Computed values

According to SevenNet-l3i5 (machine-learned potential), Cd7MgS7Se (R3m) has a conventional cell volume (hexagonal axes) of 1262 Å³ and a number of formula units Z of 3.

At the BLYP level, rhombohedral BaLaBiZrO$_{6}$ (R3) shows a unit-cell volume (hexagonal axes, Z = 3) of 542.2 Å³ and a volume per atom of 18.07 Å³.

According to DFT (r2SCAN), monoclinic La$_{2}$OF$_{4}$ (Cc) has a cell volume V (28 atoms) of 388.1 Å³.

According to PET-OMat-S (machine-learned potential), tetragonal Li$_{2}$CdI$_{4}$ (P$\bar{4}$2m) has a volume of the unit cell (Z = 1) of 269.8 Å³.

According to GFN1-xTB (tight binding), SnGe3Si6 (Imm2) has a unit cell volume of 469.5 Å³, a number of formula units Z of 2 and a volume per atom of 23.48 Å³.

According to PET-OMat-S+D3(BJ) (machine-learned potential), LiMg6CrO8 (P4/mmm) has a unit-cell volume of 147.6 Å³ and a number of atoms in the cell of 16.

At the DFT (r2SCAN) level, rhombohedral AgYPo$_{2}$ (R$\bar{3}$m) shows a conventional cell volume (hexagonal axes, 12 atoms) of 378.2 Å³.

According to DFT (PBE), trigonal Hf$_{2}$Zr$_{3}$TaN$_{6}$ (P3m1) has a conventional cell volume of 140.6 Å³, a number of atoms in the cell of 12 and a volume per atom of 11.72 Å³.

At the PBEsol+D3 level, monoclinic Zn$_{2}$GeSeS$_{3}$ (Cm) shows a unit cell volume of 293.4 Å³ and a number of atoms in the cell of 14.

According to r²SCAN+U, Ca3MnO4 (P2/c) has a volume of the unit cell of 208.5 Å³ and a number of atoms in the cell of 16.

At the DFT (PBEsol) level, tetragonal Pd$_{4}$ZnGaP (P4/mmm) shows a unit-cell volume (7 atoms) of 101.1 Å³.

According to r²SCAN+U, triclinic Hf$_{2}$MoO$_{6}$ (P$\bar{1}$) has a conventional cell volume (9 atoms) of 100.6 Å³ and a volume per atom of 11.18 Å³.

At the r²SCAN+rVV10 level, monoclinic Sc$_{2}$S$_{3}$ (P2$_{1}$/m) shows a volume of the unit cell (Z = 8) of 842.0 Å³ and a volume per atom of 21.05 Å³.

According to DFT (PBEsol), hexagonal MnNi$_{6}$Zn (P$\bar{6}$m2) has a volume of the unit cell (8 atoms) of 86.87 Å³.

At the DFT (PBE) level, rhombohedral ScBeAl (R$\bar{3}$m) shows a unit-cell volume (hexagonal axes, Z = 18) of 845.6 Å³ and a volume per atom of 15.66 Å³.

At the MACE-MPA-0 (machine-learned potential) level, tetragonal Cu$_{2}$NiSn (P4/mmm) shows a unit-cell volume (4 atoms) of 55.42 Å³ and a volume per atom of 13.86 Å³.